Computed values

At the r2SCAN meta-GGA level, K4PbNp3O12 (space group Im-3m, no. 229) shows a VB1–VB2 splitting in the spin channel of the VBM of 0.00 eV.
According to r2SCAN meta-GGA, Tl2RuW3O12 (space group C2/m, no. 12) has a VB1–VB2 splitting in the spin channel of the VBM of 0.56 eV.
According to r²SCAN+U+rVV10, CsMgNiCl6 (space group C2, no. 5) has a VB1–VB2 splitting in the spin channel of the VBM of 0.15 eV.
According to r2SCAN meta-GGA, LiBaCuF6 (space group P312, no. 149) has a VB1–VB2 splitting in the spin channel of the VBM of 0.00 eV.
According to r²SCAN+rVV10, Na2Ba3PaS6 (space group C2/m, no. 12) has a VB1–VB2 splitting in the spin channel of the VBM of 2.09 eV and a ΔE to VB top of opposite spin of 2.15 eV.
According to r²SCAN+U, Pb2VO(PO4)2 (space group P21/c, no. 14) has a VB1–VB2 splitting in the spin channel of the VBM of 0.00 eV.
At the r2SCAN meta-GGA level, Ag2PO4 (space group P-1, no. 2) shows a VB1–VB2 splitting in the spin channel of the VBM of 0.06 eV.
At the r²SCAN+U level, CdMn(CO3)2 (space group R-3, no. 148) shows a VB1–VB2 splitting in the spin channel of the VBM of 0.02 eV.
At the r²SCAN+U level, AgMnO2 (space group Cmcm, no. 63) shows a VB1–VB2 splitting in the spin channel of the VBM of 0.00 eV.
According to r²SCAN+U, Sr2NiPdO5 (space group Cmc21) has a VB1–VB2 splitting in the spin channel of the VBM of 0.20 eV.
At the r²SCAN+rVV10 level, CaEuH2I2 (space group P4mm, no. 99) shows a VB1–VB2 splitting in the spin channel of the VBM of 0.00 eV and a ΔE to VB top of opposite spin of 2.44 eV.
According to r²SCAN+U+rVV10, MoCl3 (space group P-31c, no. 163) has a VB1–VB2 splitting in the spin channel of the VBM of 0.00 eV.
According to r²SCAN+U, Fe10O11F9 (space group P1, no. 1) has a VB1–VB2 splitting in the spin channel of the VBM of 0.13 eV.
At the r²SCAN+U level, MnNb3O6 (space group C2/m, no. 12) shows a VB1–VB2 splitting in the spin channel of the VBM of 0.06 eV.
According to r²SCAN+rVV10, C12H10Cl2CuN2O5 (space group P-1, no. 2) has a VB1–VB2 splitting in the spin channel of the VBM of 0.05 eV and a ΔE to VB top of opposite spin of 0.22 eV.
At the r²SCAN+U level, PbWF5 (space group C2/c, no. 15) shows a VB1–VB2 splitting in the spin channel of the VBM of 0.00 eV.